| Compound | Space group | Method | Result |
|---|---|---|---|
| MgCuInSn | P3m1, #156 | r2SCAN+SOC | volume of the unit cell (4 atoms) 87.76 Å³ |
| CuNiSeTe | R3m, #160 | PBEsol | unit cell volume (hexagonal axes) 205.0 Å³; number of formula units Z 3 |
| Cr3Si-type Mo3Sn | - | r²SCAN | cell volume V (Z = 2) 132.1 Å³; volume per atom 16.51 Å³ |
| PbS3 | P2_1/m, #11 | r²SCAN | unit-cell volume 218.5 Å³; number of formula units Z 2; volume per atom 27.31 Å³ |
| LiSn2As2 | R-3m, #166 | AM05 | unit-cell volume (hexagonal axes, Z = 3) 345.6 Å³; volume per atom 23.04 Å³ |
| Magnéli phase V3O5 | P2/c, #13 | r2SCAN+U | unit cell volume 329.6 Å³; number of atoms in the cell 32 |
| V3GaN | Cmcm | PET-OMat-S (machine-learned potential) | unit cell volume 240.5 Å³; number of formula units Z 4 |
| Ba4Cd | I4/m, #87 | r²SCAN | volume of the unit cell 538.0 Å³; number of formula units Z 2; volume per atom 53.80 Å³ |